DFT results

Ge3Te2Se in P3m1, No. 156 was studied in HSE06 hybrid DFT, where its minimum vertical separation between the two lowest conduction bands near the CBM (HSE06, up to 5 eV) equals 0.26 eV.